Computed values

Compound; Case; Functional; Extinction coefficient at 589 nm
tetragonal Ti3Bi4O12; under 7.5 GPa; r2SCAN0; 0.000